DFT results

When Na2TcBr6 [P21/c] is calculated with r2SCAN+rVV10, the rms displacement along one axis at 298 K (Na) is 0.205 Å, the rms displacement along one axis at 298 K (Tc) is 0.124 Å and the rms displacement along one axis at 298 K (Br) is 0.153 Å.
We ran r2SCAN on EuVO4 [I41/amd] and found that its rms displacement along one axis at 298 K (Eu) is 0.074 Å, its rms displacement along one axis at 298 K (V) is 0.072 Å and its rms displacement along one axis at 298 K (O) is 0.102 Å.
We ran r2SCAN+U on FeCrF6 [R-3] and found that its rms displacement along one axis at 298 K (Fe) is 0.071 Å, its rms displacement along one axis at 298 K (Cr) is 0.068 Å and its rms displacement along one axis at 298 K (F) is 0.100 Å.
We ran r2SCAN on Y6Zn23 [Fm-3m] and found that its rms displacement along one axis at 298 K (Y) is 0.085 Å and its rms displacement along one axis at 298 K (Zn) is 0.095 Å.
We ran r2SCAN on YCo(CN)6 [P63/mmc] and found that its rms displacement along one axis at 298 K (Y) is 0.087 Å, its rms displacement along one axis at 298 K (Co) is 0.088 Å, its rms displacement along one axis at 298 K (C) is 0.124 Å and its rms displacement along one axis at 298 K (N) is 0.166 Å.
We ran r2SCAN on chalcopyrite ZnSnP2 [I-42d] and found that its rms displacement along one axis at 298 K (Zn) is 0.100 Å, its rms displacement along one axis at 298 K (Sn) is 0.087 Å and its rms displacement along one axis at 298 K (P) is 0.087 Å.
When ordered Ba0.5Ca0.5Te2 [P4/nbm] is calculated with r2SCAN+rVV10, the rms displacement along one axis at 298 K (Ba) is 0.115 Å, the rms displacement along one axis at 298 K (Ca) is 0.120 Å and the rms displacement along one axis at 298 K (Te) is 0.119 Å.
When HoTiSi [P4/nmm] is calculated with r2SCAN, the rms displacement along one axis at 298 K (Ho) is 0.074 Å, the rms displacement along one axis at 298 K (Ti) is 0.074 Å and the rms displacement along one axis at 298 K (Si) is 0.077 Å.
When CoC2N4H2 [Pnnm] is calculated with r2SCAN, the rms displacement along one axis at 298 K (Co) is 0.106 Å, the rms displacement along one axis at 298 K (C) is 0.109 Å, the rms displacement along one axis at 298 K (N) is 0.122 Å and the rms displacement along one axis at 298 K (H) is 0.173 Å.
When Ca2Rh5B4 [Fmmm] is calculated with r2SCAN, the rms displacement along one axis at 298 K (Ca) is 0.090 Å, the rms displacement along one axis at 298 K (Rh) is 0.064 Å and the rms displacement along one axis at 298 K (B) is 0.079 Å.
We ran r2SCAN+rVV10 on BaGeSiS4 [P21/m] and found that its rms displacement along one axis at 298 K (Ba) is 0.119 Å, its rms displacement along one axis at 298 K (Ge) is 0.120 Å, its rms displacement along one axis at 298 K (Si) is 0.106 Å and its rms displacement along one axis at 298 K (S) is 0.124 Å.
When BaYGe4N7 [P63mc] is calculated with r2SCAN, the rms displacement along one axis at 298 K (Ba) is 0.085 Å, the rms displacement along one axis at 298 K (Y) is 0.062 Å, the rms displacement along one axis at 298 K (Ge) is 0.058 Å and the rms displacement along one axis at 298 K (N) is 0.082 Å.
We ran r2SCAN on Pr2ThS5 [Pnma] and found that its rms displacement along one axis at 298 K (Pr) is 0.085 Å, its rms displacement along one axis at 298 K (Th) is 0.076 Å and its rms displacement along one axis at 298 K (S) is 0.089 Å.
When Sr4SnO6 [R-3c] is calculated with r2SCAN, the rms displacement along one axis at 298 K (Sr) is 0.083 Å, the rms displacement along one axis at 298 K (Sn) is 0.061 Å and the rms displacement along one axis at 298 K (O) is 0.089 Å.
We ran r2SCAN on KC3O5N4H [P-1] and found that its rms displacement along one axis at 298 K (K) is 0.169 Å, its rms displacement along one axis at 298 K (C) is 0.168 Å, its rms displacement along one axis at 298 K (O) is 0.192 Å, its rms displacement along one axis at 298 K (N) is 0.176 Å and its rms displacement along one axis at 298 K (H) is 0.268 Å.
We ran r2SCAN on rock-salt YAs and found that its rms displacement along one axis at 298 K (Y) is 0.078 Å and its rms displacement along one axis at 298 K (As) is 0.076 Å.
When CuIn3Sb2Te2 [P-4m2] is calculated with r2SCAN+rVV10, the rms displacement along one axis at 298 K (Cu) is 0.138 Å, the rms displacement along one axis at 298 K (In) is 0.126 Å, the rms displacement along one axis at 298 K (Sb) is 0.118 Å and the rms displacement along one axis at 298 K (Te) is 0.110 Å.
We ran r2SCAN on Y3TaO7 [C2221] and found that its rms displacement along one axis at 298 K (Y) is 0.071 Å, its rms displacement along one axis at 298 K (Ta) is 0.058 Å and its rms displacement along one axis at 298 K (O) is 0.090 Å.
We ran r2SCAN+U on NiAlCrO4 [P41] and found that its rms displacement along one axis at 298 K (Ni) is 0.067 Å, its rms displacement along one axis at 298 K (Al) is 0.061 Å, its rms displacement along one axis at 298 K (Cr) is 0.056 Å and its rms displacement along one axis at 298 K (O) is 0.066 Å.
We ran r2SCAN on La4MnOSe6 [P63mc] and found that its rms displacement along one axis at 298 K (La) is 0.112 Å, its rms displacement along one axis at 298 K (Mn) is 0.122 Å, its rms displacement along one axis at 298 K (O) is 0.093 Å and its rms displacement along one axis at 298 K (Se) is 0.107 Å.
We ran r2SCAN on CsSmO2 [P63/mmc] and found that its rms displacement along one axis at 298 K (Cs) is 0.105 Å, its rms displacement along one axis at 298 K (Sm) is 0.074 Å and its rms displacement along one axis at 298 K (O) is 0.089 Å.
When YZnAsO [R-3m] is calculated with r2SCAN, the rms displacement along one axis at 298 K (Y) is 0.072 Å, the rms displacement along one axis at 298 K (Zn) is 0.098 Å, the rms displacement along one axis at 298 K (As) is 0.081 Å and the rms displacement along one axis at 298 K (O) is 0.083 Å.
When MgVSi2O6 [C2/c] is calculated with r2SCAN+U, the rms displacement along one axis at 298 K (Mg) is 0.081 Å, the rms displacement along one axis at 298 K (V) is 0.063 Å, the rms displacement along one axis at 298 K (Si) is 0.063 Å and the rms displacement along one axis at 298 K (O) is 0.081 Å.
We ran r2SCAN on NaAgO [I4/mmm] and found that its rms displacement along one axis at 298 K (Na) is 0.115 Å, its rms displacement along one axis at 298 K (Ag) is 0.116 Å and its rms displacement along one axis at 298 K (O) is 0.105 Å.
When HfTi7N8 [Fm-3m] is calculated with r2SCAN, the rms displacement along one axis at 298 K (Hf) is 0.048 Å, the rms displacement along one axis at 298 K (Ti) is 0.060 Å and the rms displacement along one axis at 298 K (N) is 0.058 Å.
We ran r2SCAN on CuPdP2O7 [C2/c] and found that its rms displacement along one axis at 298 K (Cu) is 0.088 Å, its rms displacement along one axis at 298 K (Pd) is 0.078 Å, its rms displacement along one axis at 298 K (P) is 0.075 Å and its rms displacement along one axis at 298 K (O) is 0.100 Å.
When zinc-blende AlP is calculated with r2SCAN, the rms displacement along one axis at 298 K (Al) is 0.083 Å and the rms displacement along one axis at 298 K (P) is 0.079 Å.
We ran r2SCAN on ScRhF6 [R-3] and found that its rms displacement along one axis at 298 K (Sc) is 0.078 Å, its rms displacement along one axis at 298 K (Rh) is 0.070 Å and its rms displacement along one axis at 298 K (F) is 0.110 Å.
We ran r2SCAN on CaYP7O20 [C2/c] and found that its rms displacement along one axis at 298 K (Ca) is 0.096 Å, its rms displacement along one axis at 298 K (Y) is 0.087 Å, its rms displacement along one axis at 298 K (P) is 0.100 Å and its rms displacement along one axis at 298 K (O) is 0.146 Å.
We ran r2SCAN on RbAg(NO3)2 [P21/c] and found that its rms displacement along one axis at 298 K (Rb) is 0.157 Å, its rms displacement along one axis at 298 K (Ag) is 0.175 Å, its rms displacement along one axis at 298 K (N) is 0.154 Å and its rms displacement along one axis at 298 K (O) is 0.185 Å.
We ran r2SCAN on Li2ZnW2O8 [P-1] and found that its rms displacement along one axis at 298 K (Li) is 0.118 Å, its rms displacement along one axis at 298 K (Zn) is 0.093 Å, its rms displacement along one axis at 298 K (W) is 0.065 Å and its rms displacement along one axis at 298 K (O) is 0.084 Å.
When Li2AgSbS4 [I-4] is calculated with r2SCAN, the rms displacement along one axis at 298 K (Li) is 0.162 Å, the rms displacement along one axis at 298 K (Ag) is 0.177 Å, the rms displacement along one axis at 298 K (Sb) is 0.112 Å and the rms displacement along one axis at 298 K (S) is 0.133 Å.